DFT results

When YTiTaO6 (P3) is calculated with HSE06, on the structure from r2SCANh, of the electrons alone, at long wavelengths, the refractive index in HSE06 is 2.066 and the birefringence in HSE06 is 0.240.